DFT results

Calculations on mobile electrons in chalcopyrite AlAgSe$_{2}$ with PBEsol on HSE06 bands yield a drift mobility at 300 K of 590 cm²/Vs, a weighted carrier mobility at 300 K of 41 cm²/Vs, a carrier diffusion coefficient at 300 K of 15 cm²/s, a momentum relaxation time at 300 K of 60 fs, an acoustic-phonon resistivity share ρ$_{ac}$/ρ to the nearest 5% of 5 and a conductivity effective mass at 300 K of 0.18 m_0.